Simulation summary

Crystal & Space group & System & Theory & Remark & Result \\
\hline
ordered AgIn0.5Ga0.5Te2 & #82 & n-type carriers & HSE06 + spin-orbit coupling & - & thermopower at 300 K for a doping level of 1e+18 cm⁻³ -194 uV/K; thermopower at 300 K for a doping level of 1e+19 cm⁻³ -63 uV/K \\
La2MgO6Sn & #14 & n-type carriers & r2SCAN + spin-orbit coupling & - & thermopower at 300 K for a doping level of 1e+18 cm⁻³ -442 uV/K; thermopower at 300 K for a doping level of 1e+19 cm⁻³ -249 uV/K; thermopower at 300 K for a doping level of 1e+20 cm⁻³ -90 uV/K \\
beryllium phosphinate & #92 & n-type carriers & HSE06 + spin-orbit coupling & - & thermopower at 300 K for a doping level of 1e+18 cm⁻³ -620 uV/K; thermopower at 300 K for a doping level of 1e+19 cm⁻³ -423 uV/K; thermopower at 300 K for a doping level of 1e+20 cm⁻³ -236 uV/K \\
ordered Mg0.5Cd0.5O & #8 & holes & r2SCAN + spin-orbit coupling & - & thermopower at 300 K for a doping level of 1e+18 cm⁻³ 689 uV/K; thermopower at 300 K for a doping level of 1e+19 cm⁻³ 491 uV/K; thermopower at 300 K for a doping level of 1e+20 cm⁻³ 294 uV/K; thermopower at 300 K for a doping level of 1e+21 cm⁻³ 106 uV/K \\
AlInO4Zn & #63 & n-type carriers & HSE06 + spin-orbit coupling & - & thermopower at 300 K for a doping level of 1e+18 cm⁻³ -336 uV/K; thermopower at 300 K for a doping level of 1e+19 cm⁻³ -154 uV/K; thermopower at 300 K for a doping level of 1e+20 cm⁻³ -42 uV/K \\
Al2Mg2Se3Te2 & #164 & holes & r2SCAN + spin-orbit coupling & - & thermopower at 300 K for a doping level of 1e+18 cm⁻³ 478 uV/K; thermopower at 300 K for a doping level of 1e+19 cm⁻³ 283 uV/K; thermopower at 300 K for a doping level of 1e+20 cm⁻³ 125 uV/K; thermopower at 300 K for a doping level of 1e+21 cm⁻³ 67 uV/K \\
BaMg4Si3 & #123 & holes & HSE06 + spin-orbit coupling & - & thermopower at 300 K for a doping level of 1e+18 cm⁻³ 31 uV/K; thermopower at 300 K for a doping level of 1e+19 cm⁻³ 32 uV/K; thermopower at 300 K for a doping level of 1e+20 cm⁻³ 39 uV/K; thermopower at 300 K for a doping level of 1e+21 cm⁻³ 50 uV/K \\
AgSnY & #186 & holes & HSE06 + spin-orbit coupling & - & thermopower at 300 K for a doping level of 1e+18 cm⁻³ -13 uV/K; thermopower at 300 K for a doping level of 1e+19 cm⁻³ -13 uV/K; thermopower at 300 K for a doping level of 1e+20 cm⁻³ -12 uV/K; thermopower at 300 K for a doping level of 1e+21 cm⁻³ 11 uV/K \\
Cu2CdGeTe2S2 & C2 & holes & r2SCAN + spin-orbit coupling & The undoped crystal's own electrons and holes change the coefficient by 10 μV/K or more up to 10¹⁸ per cm³ at 600 K and up to 10¹⁹ at 900 K, and the second set's often at heavier doping and lower temperature too. Those values, of which some even have their sign reversed, hang on the gap, and on giving electrons and holes the same relaxation time. r2SCAN usually makes a gap too narrow. HSE06 gives these bands a gap of 0.97 eV & thermopower at 300 K for a doping level of 1e+18 cm⁻³ 428 uV/K; thermopower at 300 K for a doping level of 1e+19 cm⁻³ 245 uV/K; thermopower at 300 K for a doping level of 1e+20 cm⁻³ 124 uV/K; thermopower at 300 K for a doping level of 1e+21 cm⁻³ 66 uV/K \\
Al2GeO & #122 & holes & r2SCAN + spin-orbit coupling & The undoped crystal's own electrons and holes change the coefficient by 10 μV/K or more up to 10²⁰ per cm³ at 300 K, up to 10²¹ at 600 K and up to 10²¹ at 900 K, and the second set's often at heavier doping and lower temperature too. Those values hang on the overlap, and on giving electrons and holes the same relaxation time. r2SCAN can close a real gap. HSE06 gives these bands no gap & thermopower at 300 K for a doping level of 1e+18 cm⁻³ 11 uV/K; thermopower at 300 K for a doping level of 1e+19 cm⁻³ 11 uV/K; thermopower at 300 K for a doping level of 1e+20 cm⁻³ 14 uV/K; thermopower at 300 K for a doping level of 1e+21 cm⁻³ 21 uV/K \\
β-strontium monoaluminate & #173 & n-type carriers & HSE06 + spin-orbit coupling & - & thermopower at 300 K for a doping level of 1e+18 cm⁻³ -384 uV/K; thermopower at 300 K for a doping level of 1e+19 cm⁻³ -196 uV/K; thermopower at 300 K for a doping level of 1e+20 cm⁻³ -59 uV/K \\
CaTe2 & I4/mcm & electrons & HSE06 + spin-orbit coupling & - & thermopower at 300 K for a doping level of 1e+18 cm⁻³ -620 uV/K; thermopower at 300 K for a doping level of 1e+19 cm⁻³ -423 uV/K; thermopower at 300 K for a doping level of 1e+20 cm⁻³ -236 uV/K; thermopower at 300 K for a doping level of 1e+21 cm⁻³ -104 uV/K \\